Simulation summary

Calculations on Sr3CaIrO6 (space group R-3c) with r2SCAN meta-GGA yield a mean net atomic charge of Sr from Bader analysis of 1.58 e, a mean net atomic charge of Ca from Bader analysis of 1.50 e, a mean net atomic charge of Ir from Bader analysis of 1.58 e and a mean net atomic charge of O from Bader analysis of -1.31 e.

With HSE06 hybrid DFT, we obtain for cubic Mg2ScCu (space group F-43m, cubic) a lowest zone-center optical phonon frequency (negative if imaginary) of 114.3 cm⁻¹.

Calculations on orthorhombic PdCu4Au3 (space group Pmma, orthorhombic) with r2SCAN meta-GGA yield a mean net atomic charge of Pd from Bader analysis of -0.22 e, a mean net atomic charge of Cu from Bader analysis of 0.33 e and a mean net atomic charge of Au from Bader analysis of -0.37 e.

With r2SCAN meta-GGA, we obtain for In4PSb3 (space group R3m) (-2.25% uniaxial strain along [0001], other dimensions held) a N(E) within ~0.2 eV of E_F of 0.039 states/eV per atom, a strain energy E_s of 4.921 meV atom⁻¹ and a tension-positive uniaxial stress of -2.144 GPa.

Calculations on rhombohedral Na2LiAcBr6 (space group R3, rhombohedral) with r²SCAN+rVV10 shifted to the HSE06 gap yield a refractive index in the long-wavelength limit of 1.77, a high-frequency dielectric constant ε_∞ of 3.13, a RI at 589 nm of 1.80, a Δn(λ → ∞) of 0.006, a birefringence Δn at 589 nm of 0.007 and an Abbe number V_d of 33.

Calculations on InP3 (space group R-3m) with HSE06 + SOC yield a Seebeck coefficient S of the undoped material at 300 K of 6 uV/K, a Seebeck coefficient S of the undoped material at 600 K of 14 uV/K and a Seebeck coefficient S of the undoped material at 900 K of 19 uV/K.

With r²SCAN with HSE06 band edges, we obtain for iron at the hafnium position in cubic HfS2 (space group Fd-3m, cubic) (remark: further charges may be stable) an E(1+/3+) - E_VBM of 0.10 eV, an E_CBM - E(1+/3+) of 1.33 eV, an E(0/1+) - E_VBM of 0.44 eV, an E_CBM - E(0/1+) of 0.99 eV, an E(1-/0) - E_VBM of 0.56 eV and an E_CBM - E(1-/0) of 0.87 eV.

Calculations on a neutral yttrium-site vacancy in orthorhombic YTa2N4 (space group Cmcm, orthorhombic) (42-atom cell) with DFT (PBEsol) yield a N(E) within ~0.4 eV of E_F of 0.085 states/eV per atom.

Calculations on a dilute Sr solute in Cu9In4 (space group P-43m) with r2SCAN meta-GGA (remark: it replaces In) yield an enthalpy of solution at saturation of 2.68 eV and a volume difference relative to the pure host of 18.3 Å³ per solute atom.

Calculations on monoclinic Rb2ThUN4 (space group P2/m, monoclinic) with r²SCAN shifted to the HSE06 gap yield a refractive index in the long-wavelength limit of 2.42, a high-frequency dielectric constant ε_∞ of 5.84, a RI at 589 nm of 2.60, a Δn(λ → ∞) of 0.415, a birefringence Δn at 589 nm of 0.523 and a direct absorption onset at α = 1 μm⁻¹ of 2.70 eV.

With r²SCAN shifted to the HSE06 gap, we obtain for rhombohedral RbHf2(PO4)3 (space group R-3c, rhombohedral) an ordinary-ray index of refraction at a wavelength of 589 nm of 1.65 and a refractive index at 589 nm for light polarized along c of 1.67.

With r²SCAN+rVV10, we obtain for monoclinic Tl2Nb3Br9 (space group C2/m, monoclinic) (at 300 K) a frequency at which the normalised accumulated lattice thermal conductivity reaches 50% of 16 cm⁻¹ and a frequency at which the normalised accumulated lattice thermal conductivity reaches 90% of 40 cm⁻¹.